With r2SCAN, we obtain for YSb$_{3}$O$_{9}$ (space group P2$_{1}$/m) an electron density of states mass of 0.41 m_e, an effective density of conduction states at 300 K of 6.6e+18 per cm³, a distance to the next conduction band of 1.58 eV, a hole mass of 14 m_e, a hole density of states mass of 24 m_e and an effective density of valence states at 300 K of 3e+21 per cm³.
With r2SCAN, we obtain for the cesium silver fluoride CsAgF$_{3}$ (space group I4/mcm) an electron density of states mass of 4.3 m_e, an effective density of conduction states at 300 K of 2.2e+20 per cm³, a distance to the next conduction band of its spin of 0.00 eV, a hole mass of 1.3 m_e, a hole density of states mass of 2.4 m_e and an effective density of valence states at 300 K of 9.4e+19 per cm³.